compound & symmetry & system & functional & r2SCAN molecular adsorption energy of N$_2$ [eV] \\
\hline
Al$_2$OsRu$_2$Ti & P$\bar{3}$m1, trigonal & (11$\bar{2}$0) surface plane & DFT-r2SCAN & -1.65 \\